When unstrained GaN (wurtzite, P63mc) is measured, the static permittivity is 9. According to r2SCAN, gallium nitride (GaN) in R3m, no. 160 ((0001) biaxial strain, ε = -1.6%) has a low-frequency dielectric constant of 9.6.